## zinc blende BeTe, substitutional Co on the Be site, 1 out of 16
r2SCAN+rVV10 results
total magnetic moment per cell: 3 μB
largest atomic spin magnetic moment: 2.317 μB

## WLa2O6 [P21/c], substitutional Cl on the O site (site 2 of 3), 8.33% Cl-doped
AM05 results
total magnetic moment per cell: 1 μB

## ZnB2C8N8, neutral C vacancy (site 2 of 2) in a sheet, 19-atom cell
PBEsol+U results
total magnetic moment per cell: 2 μB
largest atomic spin magnetic moment: 1.223 μB

## ZnReF6 [R-3], O substituting for F, 16.7% O
WC results
total magnetic moment per cell: 2 μB
largest atomic spin magnetic moment: 1.355 μB

## cubic antiperovskite Ca3GeO, substitutional W on the Ca site, 1 out of 24
GGA-PBEsol results
remark: doubtful: the moment doesn't fit the electron count, so bands are partly filled on this k-mesh
total magnetic moment per cell: 2.452 μB
largest atomic spin magnetic moment: 1.138 μB

## MnCa5Se6 [C2/m], substitutional Br on the Se site (site 2 of 2), 1 out of 18
r2SCAN+rVV10 results
remark: doubtful: the moment doesn't fit the electron count, so bands are partly filled on this k-mesh
total magnetic moment per cell: 14.3 μB
largest atomic spin magnetic moment: 4.585 μB

## GaCr3Zn2Se8 [R-3m], neutral Zn vacancy, 28-atom host supercell
LDA results
remark: not the ground state; doubtful: the moment doesn't fit the electron count, so bands are partly filled on this k-mesh
total magnetic moment per cell: 16.25 μB
largest atomic spin magnetic moment: 3.218 μB

## NbCs2SBr5 [I4mm], neutral Br vacancy (site 1 of 2), 36-atom host supercell
optB86b-vdW results
remark: doubtful: the moment doesn't fit the electron count, so bands are partly filled on this k-mesh
total magnetic moment per cell: 0.777 μB
largest atomic spin magnetic moment: 0.479 μB